Computed values

Q: What does r2SCAN+rVV10 give for NiCoTe₂ (P4̄m2)?
A: The volume per atom is 21.4 A^3/atom.

Q: What does DFT-PBEsol give for In4GaNAs4 (I-4)?
A: The volume per atom is 24.0 A^3/atom.

Q: What does DFT-r2SCAN give for CsPa(AsO₄)₂ (P3̄m1)?
A: The volume per atom is 20.7 A^3/atom.

Q: What does DFT-r2SCAN give for Ca₄ZnGa (P4/mmm)?
A: The volume per atom is 30.2 A^3/atom.